Comparing methods with experiment: density

MnTe (P63/mmc)
- calculated, PBEsol: 7.053 g/cm³
- experiment: 6 g/cm³ (hexagonal, 298 K)

Ni(IO3)2·2H2O (Pbca)
- calculated, r²SCAN+rVV10: 4.18 g/cm³
- experiment: 4.01 g/cm³ (β, 298 K, pycnometry in toluene)

AlB2-type PuB2
- calculated, PBE: 12.94 g/cm³
- experiment: 12.47 g/cm³ (hexagonal)
- experiment: 12.67 g/cm³ (hexagonal, theoretical density)

LiAs (P21/c)
- calculated, PBEsol: 3.848 g/cm³
- calculated, r²SCAN+rVV10: 3.82 g/cm³
- calculated, r2SCAN: 3.76 g/cm³
- experiment: 3.77 g/cm³ (monoclinic, X-ray)

rock-salt GdN
- calculated, PBEsol: 9.525 g/cm³
- calculated, r2SCAN: 9.24 g/cm³
- calculated, LDA: 9.743 g/cm³
- experiment: 9.103 g/cm³ (X-ray)
- experiment: 9.1 g/cm³ (cubic, 298 K)

cubic K2SiF6 (Fm-3m)
- calculated, PBE: 2.574 g/cm³
- calculated, r2SCAN: 2.82 g/cm³
- calculated, HSE06: 2.66 g/cm³
- experiment: 2.665 g/cm³ (hieratite)
- experiment: 2.66 g/cm³ (cubic)

(NH4)2SO3·H2O (P21/c)
- calculated, r²SCAN+rVV10: 1.47 g/cm³
- experiment: 1.41 g/cm³ (monoclinic, 298 K)
- experiment: 1.428 g/cm³ (single crystal)

YbOBr (P4/nmm)
- calculated, PBE: 6.6 g/cm³
- calculated, r²SCAN+D3(BJ): 7.633 g/cm³
- calculated, r2SCAN: 7.29 g/cm³
- experiment: 7.504 g/cm³